First-principles data

wurtzite GaN [P63mc] / PBEsol / static k value 10 [experiment: static permittivity = 9 (wurtzite)]
NdAl3(BO3)4 [C2/c], at 600 K / r²SCAN / 50% quantile of the κL-weighted phonon frequency distribution 110 cm^-1 / 90% quantile of the κL-weighted phonon frequency distribution 348 cm^-1
Ni3Zn2Al [P-3m1] / r²SCAN / N(EF) 0.54 per eV per atom
Ag2 Ca1 [Imma, #74] / r²SCAN / real part of the dielectric constant at a wavelength of 633 nm -14 / imaginary permittivity ε″ at 633 nm 15
a-S-As-Ag (17 at.% As and 10 at.% Ag, balance S) / r2SCAN+rVV10 (remark: a learned potential made the glass; its conductivities tend to be high) / minimum thermal conductivity κ_min at 300 K from the Cahill model 0.37 W m⁻¹ K⁻¹ / glass-limit thermal conductivity from Cahill's formula for T ≫ ΘD 0.38 W m⁻¹ K⁻¹ / longitudinal elastic wave speed 2.84 km/s / transverse sound speed cT 1.47 km/s
CsCl-type RhIn, Al replacing In (Al_In), on 1 of 16 sublattice sites / PBEsol / N(E) within ~0.4 eV of EF 0.506 states/eV per atom
YRhO3 [Cmcm] / r²SCAN / electron effective mass mn* (density of states) 4.7 m_e / conduction band effective density of states Nc at 300 K 2.5e+20 cm⁻³ / energy of the next conduction band above the lowest one 0.00 eV / hole effective mass mp* 2.6 m_e / m*_DOS,h 4.5 m_e / effective density of states in the valence band at 300 K 2.4e+20 cm⁻³
Nb7 Ni1 S16 [P2_1/m, #11] / r2SCAN+rVV10 / D_calc 4.35 g/cm3 / cohesive energy 5.31 eV atom⁻¹